| formula | space group | functional | net moment [μB/formula unit] |
|---|---|---|---|
| Cs3AlBrCl5 | F-43m | DFT-r2SCAN | 0.00 |
| GaFe | Pm-3m | DFT (LDA) | 0.61 |
| ScNi6Ga6 | Immm | DFT-r2SCAN | 0.75 |
| Li3UNp3S8 | R-3m | DFT-r2SCAN | 14.00 |
| HC(NH2)2SnBr3 | Amm2 | r2SCAN+rVV10 | 0.00 |
| CrMo₆W₅ | Immm | DFT-r2SCAN | 0.28 |
| Ta2MnB2 | P4/mbm | DFT-r2SCAN | 0.00 |
| LiKS | P-6m2 | DFT-PBE | 0.00 |